Simulation summary

At the HSE06+D3 level, GaISe [Pmn2₁] shows a net magnetic moment of 0.00 μB per formula unit.
According to DFT-r2SCAN, Si₂Th₂Y [P4/mbm] has a net magnetic moment of 0.00 μB per formula unit.
At the DFT-r2SCAN level, Cr₃O₇Pb [P2₁/m] (remark: another spin order may be lower) shows a net magnetic moment of 6.00 μB per formula unit.
According to r²SCAN+rVV10, Li₃Ni₄O₈Sb [C2/m] has a net magnetic moment of 4.0 μB per formula unit.
According to DFT-r2SCAN, AsGaInPSZn [Cm] has a net magnetic moment of 0.00 μB per formula unit.
At the DFT-r2SCAN level, Mg3Co3MnO8 [R-3m] (remark: another spin order may be lower) shows a net magnetic moment of 6.0 μB per formula unit.
At the DFT-r2SCAN level, Ba₅InRh [C2/c] shows a net magnetic moment of 0.00 μB per formula unit.
According to DFT-PBEsol, Co₂Ni₃Ru [P4/mmm] (remark: another spin order may be lower) has a net magnetic moment of 5.20 μB per formula unit.
According to r²SCANh, IrO₉Ta₃ [P6₃] has a net magnetic moment of 0.00 μB per formula unit.
At the r²SCAN+rVV10 level, Ge₂K₂Se₃ [C2/m] shows a net magnetic moment of 0.00 μB per formula unit.
According to r²SCAN+U+rVV10, Br₆I₂MnNa₆ [Fm-3m] has a net magnetic moment of 0.00 μB per formula unit.
According to DFT-r2SCAN, GaO₂Ta [Pmma] has a net magnetic moment of 0.00 μB per formula unit.
At the DFT-PBE level, Ga₃Li₁₁ [P2/m] shows a net magnetic moment of 0.00 μB per formula unit.
At the optB86b-vdW level, MnRe5Cd2Ge4 [Cmmm] (remark: not the ground state) shows a net magnetic moment of 3.10 μB per formula unit.
According to DFT (LDA), MoNbO₈TiV [Cm] (remark: another spin order may be lower) has a net magnetic moment of 0.99 μB per formula unit.
At the DFT-PBE level, LiCo2Sb3As3 [R-3] shows a net magnetic moment of 0.00 μB per formula unit.